DFT results

According to WC, MoTlF$_{6}$ in Fm-3m has a unit cell volume (Z = 4) of 821.4 Å³. According to r2SCAN, Mn$_{6}$AlSi in C2/m has a unit cell volume of 212.2 Å³ and a number of formula units Z of 2. According to r2SCAN+U, SrLa$_{2}$CoO$_{6}$ in Cmc2$_{1}$ has a cell volume (40 atoms) of 645.2 Å³. At the PBE level, Pb2SbI in P4/mmm shows a cell volume V (4 atoms) of 144.8 Å³ and a volume per atom of 36.19 Å³.